MgCdPu2O8 (Cmmm)
functional: r²SCAN
lattice vibrational entropy at 50 K: 22 J/(mol K)
lattice vibrational entropy at 100 K: 71 J/(mol K)
lattice vibrational entropy at 200 K: 178 J/(mol K)
lattice vibrational entropy at 298 K: 265 J/(mol K)
lattice vibrational entropy at 600 K: 451 J/(mol K)
lattice vibrational entropy at 1000 K: 598 J/(mol K)

Sc5Al3 (I4/mmm)
functional: r²SCAN
hull distance: 41 meV/atom
cohesive energy: 4.23 eV atom⁻¹
electronic DOS g(EF): 0.51 per eV per atom
γ_bare: 9.68 mJ/(mol K²)
mass density: 3.07 g/cm3

Cu2GaBS4 (I-4)
functional: r²SCAN
heat capacity Cv at 50 K: 37.6 J/(mol K)
heat capacity Cv at 100 K: 84.8 J/(mol K)
heat capacity Cv at 200 K: 142.4 J/(mol K)
heat capacity Cv at 298 K: 167.2 J/(mol K)
heat capacity Cv at 600 K: 190.4 J/(mol K)
heat capacity Cv at 1000 K: 196.0 J/(mol K)

Ca3Au4Sb2 (C2/m)
functional: r²SCAN
hull distance: 23 meV/atom
cohesive energy: 3.63 eV atom⁻¹
electronic DOS g(EF): 0.23 per eV per atom
γ_bare: 4.86 mJ/(mol K²)
mass density: 8.69 g/cm3
formation energy with SOC: -0.851 eV atom⁻¹

Sr3Ga3Al (C2/m)
functional: r²SCAN
hull distance: 27 meV/atom
cohesive energy: 2.96 eV atom⁻¹
electronic DOS g(EF): 0.49 per eV per atom
γ_bare: 8.12 mJ/(mol K²)
mass density: 4.23 g/cm3

TaCoAg2Al4 (P4/mmm)
functional: PBEsol+DMFT
γel: 30.584 mJ/(mol K²)

CaCo2P2 (I4/mmm)
functional: PBEsol+DMFT
γel: 24.795 mJ/(mol K²)

Er3GaTe2 (Immm)
functional: r2SCAN+rVV10, harmonic, at constant volume
r²SCAN-calculated harmonic lattice heat capacity Cv at 298 K: 145.8 J/(mol K)

trigonal BaSi2 (P-3m1)
functional: r²SCAN
entropy at 298.15 K: 94.92 J/(mol K)

Ti5Ru6Sb (Immm)
functional: r²SCAN
hull distance: 6 meV/atom
cohesive energy: 6.05 eV atom⁻¹
electronic DOS g(EF): 0.24 per eV per atom
γ_bare: 6.6 mJ/(mol K²)
mass density: 9.11 g/cm3
formation energy with SOC: -0.738 eV atom⁻¹

YNi4Ge (Cmmm)
functional: PBEsol+DMFT
γel: 12.348 mJ/(mol K²)

Hf3Ru3Ge2Si (P-62m)
functional: r²SCAN
hull distance: 0.0 meV/atom
cohesive energy: 6.50 eV atom⁻¹
electronic DOS g(EF): 0.38 per eV per atom
γ_bare: 8.10 mJ/(mol K²)
mass density: 11.74 g/cm3
formation energy with SOC: -0.897 eV atom⁻¹

Ba2Zn5Al3 (P-4m2)
functional: r²SCAN
hull distance: 59 meV/atom
cohesive energy: 2.44 eV atom⁻¹
electronic DOS g(EF): 0.56 per eV per atom
γ_bare: 13.3 mJ/(mol K²)
mass density: 5.05 g/cm3

rhombohedral BaTiO3 (R3m)
functional: PET-OMAD-S (machine-learned potential)
entropy at 298.15 K: 108.25 J/(mol K)
measured: BaTiO3 (P4mm): standard entropy = 107.9 J/(mol K) (298 K)

Sr4Au5Ge2 (P2/m)
functional: r²SCAN
hull distance: 89 meV/atom
cohesive energy: 3.60 eV atom⁻¹
electronic DOS g(EF): 0.39 per eV per atom
γ_bare: 10.1 mJ/(mol K²)
mass density: 8.66 g/cm3
formation energy with SOC: -0.687 eV atom⁻¹

V4InC2As (11-20) (P-6m2), 4.5 Å thick layer
functional: PBEsol+DMFT
γel: 15.408 mJ/(mol K²)